Compound  Space group  Functional  Remark  Result
InPt2Sr2  Immm  r2SCAN  -  elastic constant (C44) 22.1 GPa; elastic constant (C55) 27.9 GPa; elastic constant (C66) 38.0 GPa
LaZrO2  C2/m  r2SCAN  the magnetic order is undecided  net magnetic moment 0.0 μB per atom